Y2O2S [Immm] by r2SCAN => energy above the convex hull 79 meV/atom, energy of cohesion 6.81 eV per atom, ρ$_{calc}$ 4.15 g/cm³; vs experiment: Y2O2S (trigonal, P-3m1): density = 4.86 g/cm³ (293 K)
BaF$_{5}$Fe [#15] by r²SCAN+U => energy above the convex hull 36 meV/atom, ρ$_{calc}$ 4.52 g/cm³; vs experiment: BaF5Fe (phase not stated): density = 4.49 g/cm³ (tetragonal, directly measured density)
GeNa$_{3}$Te$_{3}$ [#14] by r²SCAN+rVV10 => energy above the convex hull 11 meV/atom, energy of cohesion 2.92 eV per atom, ρ$_{calc}$ 4.00 g/cm³, spin-orbit-corrected formation energy per atom -0.773 eV per atom; vs experiment: GeNa3Te3 (monoclinic): density = 3.91 g/cm³ (X-ray density)
Bi$_{2}$CsRbYb$_{2}$ [#99] by r²SCAN+rVV10 => energy above the convex hull 3 meV/atom, energy of cohesion 2.68 eV per atom, ρ$_{calc}$ 6.40 g/cm³, spin-orbit-corrected formation energy per atom -0.779 eV per atom
AcCl$_{4}$Cu [#88] by r²SCAN+rVV10 => energy above the convex hull 52 meV/atom, energy of cohesion 4.34 eV per atom, ρ$_{calc}$ 4.74 g/cm³, spin-orbit-corrected formation energy per atom -2.129 eV per atom
NaLiPaBr6 [P-31c] by r²SCAN+rVV10 => energy above the convex hull 3 meV/atom, energy of cohesion 3.79 eV per atom, ρ$_{calc}$ 4.50 g/cm³, spin-orbit-corrected formation energy per atom -1.727 eV per atom
La$_{2}$PaS$_{6}$Tl$_{2}$ [#12] by r²SCAN+rVV10 => energy above the convex hull 86 meV/atom, energy of cohesion 5.25 eV per atom, ρ$_{calc}$ 5.49 g/cm³, spin-orbit-corrected formation energy per atom -1.719 eV per atom
chalcopyrite GaInP$_{2}$ [#122] by r2SCAN => energy above the convex hull 12 meV/atom, energy of cohesion 3.44 eV per atom, ρ$_{calc}$ 4.48 g/cm³
rubidium potassium aluminum fluoride (Rb₂KAlF₆) [Fm-3m, #225] by r2SCAN => energy above the convex hull 0.0 meV/atom, energy of cohesion 4.57 eV per atom, ρ$_{calc}$ 3.60 g/cm³; vs experiment: density = 3.554 g/cm³ (elpasolite, single crystal, 293 K, X-ray density, single-crystal X-ray diffraction)
RbLiSO4 [P21/c] by r2SCAN => energy above the convex hull 0.0 meV/atom, energy of cohesion 4.43 eV per atom, ρ$_{calc}$ 2.98 g/cm³
RbHg2AlSe4 [I222] by r²SCAN+rVV10 => energy above the convex hull 23 meV/atom, energy of cohesion 2.89 eV per atom, ρ$_{calc}$ 5.82 g/cm³, spin-orbit-corrected formation energy per atom -0.786 eV per atom
Ba$_{3}$O$_{9}$PuU$_{2}$ [#12] by r²SCAN+U => energy above the convex hull 52 meV/atom, ρ$_{calc}$ 8.08 g/cm³
Ba$_{2}$LuO$_{6}$U [#87] by r²SCAN+U => energy above the convex hull 0.0 meV/atom, ρ$_{calc}$ 8.07 g/cm³
AgAuF$_{3}$ [#14] by r2SCAN => energy above the convex hull 39 meV/atom, energy of cohesion 2.93 eV per atom, ρ$_{calc}$ 8.14 g/cm³, spin-orbit-corrected formation energy per atom -1.157 eV per atom
Tl(NO$_{3}$)$_{3}$·3H$_{2}$O [#148] by r²SCAN+rVV10 => energy above the convex hull 0.0 meV/atom, energy of cohesion 3.66 eV per atom, ρ$_{calc}$ 3.52 g/cm³, spin-orbit-corrected formation energy per atom -0.700 eV per atom
GeRbSe$_{4}$Sm [#19] by r²SCAN+rVV10 (remark: 4f levels left out) => energy above the convex hull 0.0 meV/atom, ρ$_{calc}$ 4.98 g/cm³; vs experiment: density = 4.95 g/cm³ (orthorhombic, calculated from X-ray cell)
LaCm$_{3}$O$_{4}$Br$_{4}$ [#38] by r²SCAN+rVV10 => energy above the convex hull 4 meV/atom, energy of cohesion 5.98 eV per atom, ρ$_{calc}$ 8.54 g/cm³, total magnetic moment 0.00 μB per formula unit, spin-orbit-corrected formation energy per atom -3.126 eV per atom
O$_{12}$PtSr$_{4}$Ti$_{3}$ [#83] by r2SCAN => energy above the convex hull 0.0 meV/atom, energy of cohesion 6.08 eV per atom, ρ$_{calc}$ 6.10 g/cm³, spin-orbit-corrected formation energy per atom -3.033 eV per atom
Li$_{2}$PaSc$_{2}$Se$_{6}$ [#12] by r2SCAN => energy above the convex hull 23 meV/atom, energy of cohesion 4.73 eV per atom, ρ$_{calc}$ 5.10 g/cm³, spin-orbit-corrected formation energy per atom -1.754 eV per atom
As$_{2}$CdCsIn [#12] by r²SCAN+rVV10 => energy above the convex hull 30 meV/atom, energy of cohesion 2.63 eV per atom, ρ$_{calc}$ 5.21 g/cm³
BaF$_{7}$W [#14] by r²SCAN+U => energy above the convex hull 89 meV/atom, ρ$_{calc}$ 5.45 g/cm³
C21H30CuF6Sb [R3] by r²SCAN+rVV10 => energy above the convex hull 118 meV/atom, energy of cohesion 4.51 eV per atom, ρ$_{calc}$ 1.96 g/cm³, spin-orbit-corrected formation energy per atom -0.369 eV per atom
AgCl$_{6}$CrNa [#5] by r²SCAN+U => energy above the convex hull 32 meV/atom, ρ$_{calc}$ 3.03 g/cm³
Na2LiTl3I6 [C2/m] by r²SCAN+rVV10 => energy above the convex hull 24 meV/atom, energy of cohesion 2.69 eV per atom, ρ$_{calc}$ 5.47 g/cm³, spin-orbit-corrected formation energy per atom -1.007 eV per atom